Calculated properties

Compound & Space group & Case & Functional & E$_{strained}$ − E$_{unstrained}$ [meV per atom] & Mean in-plane stress (negative in compression) [GPa] \\
\hline
ZrTiTe$_{4}$ & No. 10 & -1.2% equibiaxial strain in (100) & r²SCAN+D3(BJ) & 2.668 & -1.170 \\